Computed values

formula; space group; case; method; remark; result
CsNaFe2Br8; P-1; -; r²SCAN+U+rVV10; -; "energy above hull 36 meV/atom; density 3.57 g/cm³"
P-3m1 Ta2C(01-11) on F-43m CuBr(110); -; -; r²SCAN+rVV10 with HSE06 band edges; this method failed a lab check: a barrier's change between two metals on one substrate; "electron barrier 0.729 eV; hole barrier 1.46 eV"
GeSe2; Fdd2; H in an interstitial position (H_i); HSE06 hybrid DFT; further charges may be stable; "transition level above valence band (+1/-1) 1.68 eV; transition level below conduction band (+1/-1) 0.80 eV"
MgSi16O32; P2/m; -; Boltzmann equation in r²SCAN; -; mean width of the phonons, as a share of their frequency, at 300 K by the Boltzmann equation in r2SCAN 8.44 %
BaZn2(AsO4)2; R-3; at T = 300 K; r2SCAN meta-GGA; -; "frequency below which heat is carried in 100 nm grains (50%) 59 cm-1; frequency below which heat is carried in 100 nm grains (90%) 215 cm-1"
Cs2U2TiS6; C2/m; -; r²SCAN+rVV10; -; formation energy -1.72 eV per atom
TiNb3SSe7; Pm; -; PBEsol+DMFT; -; "largest lasting moment of a d shell in the paramagnet 0.316 μB; largest instantaneous moment of a d shell 1.709 μB; mass enhancement of the quasiparticles 1.202"
Ca2PtAs2; C2/m; (110) surface, 7.9 Å film; r2SCAN meta-GGA; -; work function 4.12 eV